| crystal | space group | case | theory | E_b of one added Co atom [eV] | relaxation volume of one Co interstitial [Å3] | change in the cell's net magnetic moment due to a single cobalt interstitial [μB] |
|---|---|---|---|---|---|---|
| vanadium(II) sulfide | P6_3/mmc, #194 | Co interstitial | r²SCAN | -3.34 | 3.5 | 1 |